Calculated properties

KNaGdNbO5 (P4/nmm, No. 129)
functional: r²SCAN
conventional cell volume (Z = 2): 263.2 Å³

Sc2YN3 (I4/mmm, No. 139)
functional: PET-OMAD-S (machine-learned potential)
conventional cell volume (12 atoms): 147.4 Å³

PdLi6 (R-3m)
functional: GGA-PBEsol
conventional cell volume (hexagonal axes): 339.1 Å³
number of formula units Z: 3

YAlB2N4 (P3m1, No. 156)
functional: PBE+D3(BJ)
conventional cell volume: 162.1 Å³
number of formula units Z: 2
volume per atom: 10.13 Å³

SrTaSe3 (P63/mmc, No. 194)
functional: r2SCAN+rVV10
conventional cell volume: 251.0 Å³
number of atoms in the cell: 10

Sc3Au2AlZn3 (Cm)
functional: GGA-PBEsol
conventional cell volume (18 atoms): 311.9 Å³

V2OH2F2 (C2/c, No. 15)
functional: r2SCAN+rVV10
conventional cell volume (Z = 4): 300.2 Å³

LaRu2Si2N (I4/mmm)
functional: r²SCAN
conventional cell volume (Z = 2): 192.3 Å³
volume per atom: 16.03 Å³

La2Ni2Sn (Immm, No. 71)
functional: r²SCAN
conventional cell volume (10 atoms): 222.7 Å³

Ba3Zn2Sn2 (C2/m, No. 12)
functional: r²SCAN
conventional cell volume: 491.5 Å³
number of formula units Z: 2

Ba2ZrSnO6 (Fm-3m, No. 225)
functional: HSE12
conventional cell volume: 570.0 Å³
number of formula units Z: 4

CdHgS2 (Pmc21, No. 26)
functional: HSE
conventional cell volume: 206.6 Å³
number of formula units Z: 2
volume per atom: 25.83 Å³

Mg2ZnAl (P63/mmc, No. 194)
functional: GGA-PBEsol
conventional cell volume: 151.4 Å³
number of formula units Z: 2
volume per atom: 18.93 Å³

PbSnSTe (Pmmn, No. 59)
functional: PET-OMAD-S (machine-learned potential)
conventional cell volume: 226.4 Å³
number of formula units Z: 2

W3Mo5N8 (P-3m1, No. 164)
functional: r²SCAN
conventional cell volume (16 atoms): 161.5 Å³

Ta2MoVC4 (Pmm2, No. 25)
functional: GGA-PBEsol
conventional cell volume: 83.86 Å³
number of formula units Z: 1
volume per atom: 10.48 Å³